Computed values

| compound | symmetry | functional | remark | result |
|---|---|---|---|---|
| MnFeHfSn2 | I-4m2 | r2SCAN | another spin order may be lower | magnetic moment per formula unit 6.00 μB |
| BiCrO3 | R3c | HSE06 | not the ground state | net magnetic moment 3.0 μB per formula unit |
| Ca2In5Bi | Pbam | r2SCAN | - | net moment 0.00 μB/formula unit |
| TiNbO4 | #115 | SCAN | another spin order may be lower | net magnetic moment 1.00 μB per formula unit |
| V3Mn4Si | R-3m | r2SCAN | doubtful | magnetic moment 1.04 μB/formula unit |
| AlTiO2(AsO4) | #5 | HSE06 | - | total spin moment 0.00 μB per formula unit |
| ZnScO | #139 | r2SCAN | - | total spin moment 0.00 μB/formula unit |
| Al2(CN2)3 | #167 | HSE06 | - | magnetic moment 0.00 μB/formula unit |
| Cs3Sb2Br9 | #164 | r²SCAN+rVV10 | - | total magnetic moment per formula unit 0.00 Bohr magnetons |
| Na2CuSbS4 | #25 | HSE06 | another spin order may be lower | total magnetic moment 1.00 μB/formula unit |
| LaPdGa | #109 | r2SCAN | - | magnetic moment 0.00 μB per formula unit |
| Zr2Mn4Al3C3 | #15 | r2SCAN | - | net magnetic moment 0.00 μB per formula unit |
| SbAsTe3 | #160 | r²SCAN+rVV10 | - | net magnetic moment 0.00 μB/formula unit |
| Hf2Ti3Nb3Ge2 | I-4m2 | r2SCAN | - | total spin moment 0.36 μB/formula unit |
| FeNi | I41/amd | r2SCAN | - | net moment per formula unit 3.69 μB |
| Ga8ON7 | #156 | r2SCAN | - | magnetic moment 0.00 μB per formula unit |